- V4CoIr4 (space group I4/mmm): DFT-r2SCAN 400–700 nm absorption cross section per volume of a sphere in water in the small-particle limit 6.4 μm²/μm³, 700–1350 nm absorption cross section per volume of a sphere in water in the small-particle limit 2.6 μm²/μm³
- PdPt₃Sb₂ (space group C2/m, #12): DFT-r2SCAN 400–700 nm absorption cross section per volume of a sphere in water in the small-particle limit 16 μm²/μm³, 700–1350 nm absorption cross section per volume of a sphere in water in the small-particle limit 4.4 μm²/μm³
- CaPdAgZn (space group R3m): DFT-r2SCAN 400–700 nm absorption cross section per volume of a sphere in water in the small-particle limit 34 μm²/μm³, 700–1350 nm absorption cross section per volume of a sphere in water in the small-particle limit 6.9 μm²/μm³
- PrTi2Al20 (space group Fd-3m): DFT-r2SCAN 400–700 nm absorption cross section per volume of a sphere in water in the small-particle limit 10 μm²/μm³, 700–1350 nm absorption cross section per volume of a sphere in water in the small-particle limit 2.1 μm²/μm³